Calculated properties

[DFT-PBE] Cs2SnAs2 (space group Ibam): unit cell volume (20 atoms) = 834.2 Å³